First-principles data

At the r2SCAN+rVV10 with HSE06 band edges level, a H_i center in stannite-type Cu2CdSnTe4 (growth conditions most conducive to defect formation) shows a formation energy at the VBM for charge state +1 of 1.36 eV and a formation energy at the VBM for charge state -1 of 2.51 eV. According to DFT (r2SCAN), Nb10SnPb (space group C2/m) (-1.5% uniaxial strain along [100]) has an electronic DOS in a window of about ±0.4 eV centered on the Fermi energy of 0.788 states/eV per atom, an E_strain of 1.684 meV atom⁻¹ and a uniaxial stress σ (positive in tension) of -2.030 GPa.